Calculated properties

PET-OMat-S (machine-learned potential) predicts that δ-AuSn in #194 has a unit cell volume of 95.45 Å³ and a number of formula units Z of 2.